Calculated properties

TiTaNbRu3 (space group Pmm2, orthorhombic) | SevenNet-l3i5 (machine-learned potential) | unit cell volume (Z = 2) 189.4 Å³